Calculated properties

formula & space group & case & functional & calculated band gap [eV] & lab value \\
\hline
trigonal silver fulminate (AgNCO) & - & at 12 gigapascals & PBE0 & 5.0 & - \\
Ti$_{3}$Ge$_{7}$O$_{20}$ & Cmmm, no. 65 & - & HSE06 & 3.4 & - \\
In$_{2}$NbCl$_{6}$ & P2$_{1}$/c, no. 14 & - & HSE06 & 1.5 & - \\
C12H34Gd2N2O26P4 & P-1 & - & HSE06 & 5.6 & - \\
Li$_{2}$MgGeS$_{4}$ & I$\bar{4}$, no. 82 & - & r²SCAN & 3.4 & - \\
Ni$_{7}$Ge & Fm$\bar{3}$m, no. 225 & +1.2% (001) biaxial strain & r²SCAN & 0.0 & - \\
YIrGe & Pnma, no. 62 & - & r²SCAN & 0.0 & - \\
HfNiCuIn & F$\bar{4}$3m, no. 216 & - & HISS+SOC & 0.0 & - \\
In$_{2}$Si$_{2}$S$_{5}$O & Cm, no. 8 & - & DD-r²SCANH & 2.3 & - \\
KLaTi$_{2}$O$_{6}$ & Imm2, no. 44 & - & TPSS & 2.1 & - \\
MgO & Fm$\bar{3}$m, no. 225 & - & PBEsol0 & 7.4 & band gap 8.0 eV (NaCl type) \\
YSb3S6 & P21/m & - & GW (G0W0@HSE06) & 2.0 & - \\